DFT results

compound; symmetry; case; theory; result
Pt9Cu2Ga; No. 123; neutral V_{Cu} defect, relative to the pure elements, supercell of 48 atoms; DFT-r2SCAN; formation energy 1.1 eV
CaMg3O4; No. 221; -; DFT-r2SCAN; magnetic moment 0.0 μB/atom